Compound	Space group	Functional	Result
cubic AlCr₃	Pm-3n	HSE06	volume of the unit cell 92.61 Å³; number of atoms in the cell 8
La4BiAs2Te	P2/m	r2SCAN	cell volume V (8 atoms) 259.5 Å³; volume per atom 32.44 Å³
α-quartz SiO2	P3221	PBEsol	volume of the conventional unit cell 115.5 Å³; number of atoms in the cell 9; volume per atom 12.83 Å³
CaIn2Te4	I422	PET-OMat-S (machine-learned potential)	volume of the unit cell 489.9 Å³; number of atoms in the cell 14